Task: estimate the r²SCAN+rVV10 result for KTl2SbCl6 (R3).
Answer: energy above the convex hull 47 meV/atom, crystal binding energy relative to isolated atoms 2.99 eV atom⁻¹, mass per unit volume 4.16 g cm⁻³ and DFT+SOC formation energy -1.321 eV atom⁻¹

Q: What does r²SCAN+rVV10 give for Cs₂Pd₃Po₄ (Fmmm)?
A: The energy above the convex hull is 0.0 meV/atom, the crystal binding energy relative to isolated atoms is 3.32 eV atom⁻¹, the mass per unit volume is 7.64 g cm⁻³ and the DFT+SOC formation energy is -0.505 eV atom⁻¹.

Q: What does DFT (r2SCAN) give for cubic perovskite RbHgF₃?
A: The energy above the convex hull is 11 meV/atom, the crystal binding energy relative to isolated atoms is 2.93 eV atom⁻¹, the mass per unit volume is 6.09 g cm⁻³ and the DFT+SOC formation energy is -2.152 eV atom⁻¹.

Q: What does DFT (r2SCAN) give for V₅Ga₄ (P6₃/mcm)?
A: The energy above the convex hull is 43 meV/atom, the crystal binding energy relative to isolated atoms is 4.11 eV atom⁻¹ and the mass per unit volume is 6.88 g cm⁻³.

Task: estimate the DFT (r2SCAN) result for Hf₂ON₂ (P1).
Answer: energy above the convex hull 1 meV/atom, crystal binding energy relative to isolated atoms 7.49 eV atom⁻¹, mass per unit volume 10.49 g cm⁻³ and DFT+SOC formation energy -2.462 eV atom⁻¹

Q: What does r²SCAN+U give for BiNiCrO₅ (P1̄)?
A: The energy above the convex hull is 50 meV/atom, the mass per unit volume is 6.37 g cm⁻³ and the DFT+SOC formation energy is -1.489 eV atom⁻¹.

Task: estimate the r²SCAN+U result for FePuF₆ (P1̄).
Answer: energy above the convex hull 81 meV/atom and mass per unit volume 6.19 g cm⁻³

Task: estimate the r²SCAN+U result for CsNiPO₄·6H₂O (F4̄3m).
Answer: energy above the convex hull 0.0 meV/atom and mass per unit volume 2.63 g cm⁻³

Q: What does DFT (r2SCAN) give for Cs₂Pt(CO₃)₂ (C2/m)?
A: The energy above the convex hull is 22 meV/atom, the crystal binding energy relative to isolated atoms is 5.08 eV atom⁻¹, the mass per unit volume is 4.93 g cm⁻³ and the DFT+SOC formation energy is -1.504 eV atom⁻¹.

Q: What does r²SCAN+U+rVV10 give for MnVCl₆ (P1)?
A: The energy above the convex hull is 0.0 meV/atom and the mass per unit volume is 2.85 g cm⁻³.

Q: What does r²SCAN+U+rVV10 give for C12H24Cl2N4NiO18Sr2 (P-1)?
A: The energy above the convex hull is 127 meV/atom and the mass per unit volume is 2.13 g cm⁻³.

Q: What does DFT (r2SCAN) give for BaZnAsH (P3m1)?
A: The energy above the convex hull is 0.0 meV/atom, the crystal binding energy relative to isolated atoms is 3.05 eV atom⁻¹ and the mass per unit volume is 5.60 g cm⁻³.

Task: estimate the DFT (r2SCAN) result for CuAlTeS (I2₁2₁2₁).
Answer: energy above the convex hull 71 meV/atom, crystal binding energy relative to isolated atoms 3.80 eV atom⁻¹, mass per unit volume 4.60 g cm⁻³ and DFT+SOC formation energy -0.621 eV atom⁻¹

Q: What does r²SCAN+rVV10 give for C₂₂H₂₄Cl₂N₂O₄ (P1̄)?
A: The energy above the convex hull is 215 meV/atom, the crystal binding energy relative to isolated atoms is 4.84 eV atom⁻¹ and the mass per unit volume is 1.44 g cm⁻³.

Task: estimate the DFT (r2SCAN) result for BeCdGe₂P₄ (I4̄).
Answer: energy above the convex hull 44 meV/atom, crystal binding energy relative to isolated atoms 3.48 eV atom⁻¹ and mass per unit volume 4.08 g cm⁻³

Q: What does r²SCAN+rVV10 give for NaTlSe (Pnma)?
A: The energy above the convex hull is 8 meV/atom, the crystal binding energy relative to isolated atoms is 2.89 eV atom⁻¹, the mass per unit volume is 6.09 g cm⁻³ and the DFT+SOC formation energy is -0.800 eV atom⁻¹.

Q: What does r²SCAN+rVV10 give for MgTe (I4/m)?
A: The energy above the convex hull is 111 meV/atom, the crystal binding energy relative to isolated atoms is 3.08 eV atom⁻¹, the mass per unit volume is 3.23 g cm⁻³ and the DFT+SOC formation energy is -0.909 eV atom⁻¹.
Measurements on MgTe (phase not stated) find a cohesive energy of 571 kJ/mol (heats of formation). Measurements on MgTe (wurtzite (B4), P63mc) find a formation enthalpy of -208 kJ/mol (298 K). Measurements on MgTe (wurtzite, P63mc) find a density of 3.85 g/cm³.

Task: estimate the r²SCAN+rVV10 result for Rb2SnSbH (P21/m).
Answer: energy above the convex hull 0.0 meV/atom, crystal binding energy relative to isolated atoms 2.47 eV atom⁻¹, mass per unit volume 3.99 g cm⁻³ and DFT+SOC formation energy -0.423 eV atom⁻¹

Q: What does DFT (r2SCAN) give for Pb₂O(SeO₄) (C2/m)?
A: The energy above the convex hull is 0.0 meV/atom, the crystal binding energy relative to isolated atoms is 3.91 eV atom⁻¹, the mass per unit volume is 7.17 g cm⁻³ and the DFT+SOC formation energy is -1.041 eV atom⁻¹.

Q: What does r²SCAN+U give for alpha-FeMoO4 (C2/m)?
A: The energy above the convex hull is 23 meV/atom and the mass per unit volume is 4.62 g cm⁻³.
Experiment gives FeMoO4 (C2/m) a density of 4.368 g/cm³ (β (MnMoO4 type, monoclinic), X-ray density).

Task: estimate the r²SCAN+U result for YbNi₂F₈ (C2).
Answer: energy above the convex hull 91 meV/atom, mass per unit volume 5.73 g cm⁻³ and DFT+SOC formation energy -2.727 eV atom⁻¹

Q: What does r²SCAN+U give for Cs₂U₃TaO₁₂ (C2/m)?
A: The energy above the convex hull is 5 meV/atom and the mass per unit volume is 6.74 g cm⁻³.

Q: What does DFT (r2SCAN) give for Na₂Mg(SeO₄)₂·2H₂O (P1̄)?
A: The energy above the convex hull is 0.0 meV/atom, the crystal binding energy relative to isolated atoms is 3.86 eV atom⁻¹ and the mass per unit volume is 3.17 g cm⁻³.

Q: What does r²SCAN+U give for CoF2 (Pa-3)?
A: The energy above the convex hull is 25 meV/atom and the mass per unit volume is 4.99 g cm⁻³.
In the lab, CoF2 (tetragonal, P42/mnm) shows a density of 4.46 g/cm³.

Task: estimate the r²SCAN+U result for Fe2O(BO3) (Pmc21).
Answer: energy above the convex hull 15 meV/atom and mass per unit volume 4.49 g cm⁻³

Q: What does r²SCAN+U give for Fe₂(SeO₄)₃ (P2₁/c)?
A: The energy above the convex hull is 0.0 meV/atom and the mass per unit volume is 3.90 g cm⁻³.

Q: What does r²SCAN+U give for spinel Co₃O₄?
A: The energy above the convex hull is 0.0 meV/atom and the mass per unit volume is 6.05 g cm⁻³.
Experiment gives it a density of 6.07 g/cm³ (cubic, 298 K).

Task: estimate the DFT (r2SCAN) result for monoclinic Rb₂KScF₆.
Answer: energy above the convex hull 0.0 meV/atom, crystal binding energy relative to isolated atoms 4.73 eV atom⁻¹ and mass per unit volume 3.36 g cm⁻³

Task: estimate the DFT (r2SCAN) result for La₆Al₂SiS₁₄ (P3).
Answer: energy above the convex hull 0.0 meV/atom, crystal binding energy relative to isolated atoms 5.41 eV atom⁻¹ and mass per unit volume 4.19 g cm⁻³

Q: What does r²SCAN+rVV10 give for C₂₄H₁₈CuN₈O₂ (P1̄)?
A: The energy above the convex hull is 300 meV/atom, the crystal binding energy relative to isolated atoms is 5.16 eV atom⁻¹ and the mass per unit volume is 1.71 g cm⁻³.

Task: estimate the r²SCAN+rVV10 result for C₆H₄N₂O₅ (P2₁2₁2₁).
Answer: energy above the convex hull 480 meV/atom, crystal binding energy relative to isolated atoms 4.97 eV atom⁻¹ and mass per unit volume 1.83 g cm⁻³

Q: What does r²SCAN+rVV10 give for YGa₃Br₆ (P2₁/c)?
A: The energy above the convex hull is 90 meV/atom, the crystal binding energy relative to isolated atoms is 3.37 eV atom⁻¹ and the mass per unit volume is 4.19 g cm⁻³.